First-principles data

NH$_4$V$_3$O$_8$ [#11] by r2SCAN+rVV10 shifted to the HSE06 gap → long-wavelength limit of the optical refractive index n$_∞$ 2.15, high-frequency relative permittivity 4.61, refractive index at a wavelength of 589 nm 2.24, long-wavelength refractive-index anisotropy 0.185, birefringence at a wavelength of 589 nm 0.236, Abbe number (ν$_d$) 16